Computed values

Crystal; Symmetry; Theory; Lowest optical-branch frequency at the BZ center (negative for an imaginary mode) [cm-1]
Hg2GeTe4; I-4; HSE06 hybrid DFT; 34.83